{"formula": "Bi5V2O12", "sg": "#5", "xc": "r²SCAN+U and HSE06", "remark": "has imaginary modes", "ε_∞": 6.45, "refraction index": 2.54, "Δn": 0.220, "sub-gap reflectivity R": 0.189, "electronic polarizability [Å³ per formula unit]": 41.5, "ω_LO,max [1/cm]": 744}
{"formula": "Y6NiS4", "sg": "#63", "xc": "r2SCAN", "formation energy per atom [eV atom⁻¹]": -1.73}
{"formula": "Na2LiTaS4", "sg": "#111", "xc": "r2SCAN", "minimum optical phonon frequency ω_min at the Γ point (imaginary modes negative) [1/cm]": 42.99}
{"formula": "Cs2V2As2S", "sg": "#65", "xc": "r²SCAN+rVV10", "formation energy per atom [eV atom⁻¹]": -0.70}
{"formula": "InAlP (In content 43.75%)/AlGaAs (Al content 18.75%) heterojunction, coherently strained to (001)-oriented GaAs", "xc": "HSE06+SOC", "band offset VBM(In0.4375Al0.5625P) − VBM(Al0.1875Ga0.8125As) [eV]": -0.701, "calculated E_g(In0.4375Al0.5625P) [eV]": 2.177, "calculated E_g(Al0.1875Ga0.8125As) [eV]": 1.534}
{"formula": "ThO2", "case": "Th migration by the vacancy mechanism, fluorite-type, charge -4", "xc": "CCSD(T) embedded in RPA+", "remark": "not checked against measurements", "migration barrier for a nearest-neighbor hop of 3.96 Å [eV]": 5.84}
{"formula": "MgSnAsP", "sg": "#9", "xc": "r²SCAN+rVV10", "modulus of rigidity (G) [GPa]": 26.7, "Young's modulus [GPa]": 69.6, "Poisson's ratio (μ)": 0.31, "ρ_calc [g/cm³]": 3.97, "modulus of hydrostatic compression [GPa]": 59.5, "Ranganathan–Ostoja-Starzewski anisotropy index": 0.81}
{"formula": "LaIr2SnP", "sg": "#129", "xc": "r2SCAN", "density of states at the Fermi level [per eV per atom]": 0.33}
{"formula": "Ti3GaC", "sg": "#221", "xc": "r²SCAN-L", "formation energy per atom [eV atom⁻¹]": -0.67}
{"formula": "4H-silicon carbide", "case": "substitutional Cu impurity at the C site (Cu_C), site 2a at 0 0 0.19", "xc": "r²SCAN with HSE06 band edges", "remark": "further charges may be stable", "number of unpaired electrons per defect of charge +3": 0.00, "number of unpaired electrons per defect of charge +2": 1, "number of unpaired electrons per defect of charge -2": 1}
{"formula": "TiTcO4", "sg": "#109", "case": "start: r²SCAN", "xc": "spin-polarised G0W0@r²SCAN (with PBEsol+U's spin-orbit coupling added)", "energy separation between spin-up and spin-down conduction band minima from single-shot GW on r2SCAN with SOC [eV]": 0.00, "energy of the lowest unoccupied d level above the conduction band minimum (G0W0 on r2SCAN, with SOC) [eV]": 0.00}
{"formula": "EuRu2P2", "sg": "#139", "xc": "r²SCAN+U", "site-averaged Eu spin moment (incl. induced contributions) [μ_B]": 6.99}
{"formula": "Ga4Sb3As", "sg": "#215", "xc": "r²SCAN+rVV10", "closest Ga–As contact distance [Å]": 2.50, "closest Ga–Sb contact distance [Å]": 2.63}
{"formula": "NiIrSn3", "sg": "#62", "xc": "r2SCAN", "ρ_calc [g/cm³]": 10.21, "energy relative to competing phases [meV/atom]": 37, "cohesive energy [eV atom⁻¹]": 4.50, "electronic DOS g(E_F) [per eV per atom]": 0.29}
{"formula": "LuCuO2", "sg": "P63/mmc", "case": "holes", "xc": "r²SCAN+SOC", "Seebeck coefficient at 900 K and a carrier concentration of 1e+18 cm⁻³ [uV/K]": 885, "Seebeck coefficient at 900 K and a carrier concentration of 1e+19 cm⁻³ [uV/K]": 687, "Seebeck coefficient at 900 K and a carrier concentration of 1e+20 cm⁻³ [uV/K]": 488, "Seebeck coefficient at 900 K and a carrier concentration of 1e+21 cm⁻³ [uV/K]": 289}
{"formula": "Sc3Ni2CuZn3", "sg": "#189", "xc": "r2SCAN", "V_zz(Zn) [×10²¹ V/m²]": 2.10, "η_Q(Zn)": 0.43, "Zn quadrupolar coupling constant C_Q (absolute value) [MHz]": 6.19, "highest zero-field quadrupole resonance frequency of the Zn nuclei [MHz]": 1.80}